Calculated properties

GaAl$_{4}$Sb$_{5}$ in Imm2 was studied in DFT-r2SCAN, where its conventional cell volume equals 588.5 Å³ and its number of formula units Z equals 2. Within DFT-HSE06, ordered FrBr$_{0.75}$I$_{0.25}$ in Cmmm is found to have a conventional cell volume of 882.0 Å³, a number of atoms in the cell of 16 and a volume per atom of 55.12 Å³. Ru2InSb5 in Pc was studied in r2SCAN+rVV10, where its conventional cell volume (80 atoms) equals 1823 Å³ and its volume per atom equals 22.79 Å³. BeZn$_{2}$S$_{3}$ in Imm2 was studied in DFT-r2SCAN, where its conventional cell volume equals 212.6 Å³ and its number of formula units Z equals 2. Within DFT-HSE06, Ba$_{2}$LuVO$_{6}$ in Fm$\bar{3}$m is found to have a conventional cell volume of 547.5 Å³ and a number of atoms in the cell of 40. Within OFR2, La$_{2}$PtAu in R$\bar{3}$m is found to have a conventional cell volume (hexagonal axes, 12 atoms) of 331.8 Å³ and a volume per atom of 27.65 Å³. K$_{4}$PBr in R$\bar{3}$m was studied in PET-OMAD-S (machine-learned potential), where its conventional cell volume (hexagonal axes, 18 atoms) equals 711.4 Å³. Within DFT-r2SCAN, Sc$_{4}$C$_{2}$BiS in P$\bar{6}$m2 is found to have a conventional cell volume of 136.6 Å³ and a number of formula units Z of 1. KTlHfTiTe4 in P2/m was studied in DFT-r2SCAN, where its conventional cell volume equals 249.1 Å³ and its number of formula units Z equals 1. hafnium silicate in Pmmm was studied in DFT-PBEsol, where its conventional cell volume equals 124.1 Å³ and its number of formula units Z equals 2. half-Heusler titanium cobalt antimonide was studied in rev-vdW-DF2, where its conventional cell volume equals 205.3 Å³ and its number of atoms in the cell equals 12. Within DFT-r2SCAN, Mn4FeH in I4/mmm is found to have a conventional cell volume of 139.2 Å³ and a number of atoms in the cell of 12.